Mg3(PO4)2·8H2O (C2/c) by hybrid DFT (HSE06) => calculated electronic band gap 7.0 eV
Mg2FeTaO6 (R3) by r2SCAN+U => ∂E_g/∂p 6.0 meV/GPa, calculated band-gap deformation potential dE_g/d ln V -1.07 eV, calculated direct-gap volume deformation potential a_V -1.29 eV, normalized volume derivative of the magnetic moment, (V/M)(dM/dV) 0.04, hydrostatic bulk modulus 179 GPa
BaAg2GeSe4 (I222) by HSE06 with spin–orbit coupling => intrinsic Seebeck coefficient at 600 K 9 μV K⁻¹, intrinsic Seebeck coefficient at 900 K -4 μV K⁻¹
V2RuB2 (P4/mbm) by the RPA on formation and cohesion (on r2SCAN's orbitals) => formation energy from exact exchange plus RPA correlation (EXX+RPA) -0.62 eV/atom